Calculated properties

| Formula | Symmetry | Case | Functional | Remark | Work function [eV] |
|---|---|---|---|---|---|
| Pd6CuAl2 | Fmmm | (100) surface, 6.0 Å film | BLYP | - | 4.29 |
| hexagonal Sc3In(10-13) | - | - | r²SCAN | - | 3.52 |
| HoTl3 | Pm-3m | (110) surface, ending in 2 Tl over HoTl | r²SCAN | - | 3.84 |
| Ga1 Ni1(201) | P2_13 | no spin | GGA-PBEsol | - | 4.67 |
| B6 Nb5(010) | Cmmm | Nb termination above B and B | r²SCAN | - | 3.91 |
| Al3 Mn2(111) | P4_132 | 3 Al termination above 3 Mn | r²SCAN | - | 4.14 |
| Al1 Ga1 O2(0001) | R-3m | half a plane of Ga termination above O | r²SCAN | - | 4.31 |
| Ba11 In6 O3(110) | I4/mcm | half a plane of Ba termination above Ba4In4 | r²SCAN | - | 2.46 |
| Mn4 Si2 Tm1(211) | P4_2/mnm | - | r²SCAN | - | 4.10 |
| Cu3VTe3S | R3m | (02-21) surface, ending in V over TeS | r²SCAN | - | 4.34 |
| Al1 In1 Se2(100) | I4/mcm | 12.2 Å film | SG4 | - | 4.86 |
| Fe1 Pt2 V1(001) | Pmmn | 9.4 Å film | GGA-PBEsol | doubtful | 5.20 |
| N3 Ti1 Zr2(010) | Immm | - | r²SCAN | - | 2.32 |
| Ni2 Sc1 Y1 Zn1(010) | Imm2 | 10.4 Å film | SOGGA | - | 3.79 |
| Pd4 Si1 Sr1(100) | Pnma | - | r²SCAN | - | 3.63 |
| Ag2 In1 Zn1(100) | I4/mmm | 4.1 Å film | GGA-PBEsol | - | 4.05 |